Computed values

Within r2SCAN+rVV10 with HSE06 band edges, I4/mmm NbGa3(001) on Fm-3m SrS(100) (remark: this method failed a lab check: a barrier's change between two metals on one substrate) is found to have a ΦBn of 1.05 eV and a ΦBp of 2.36 eV.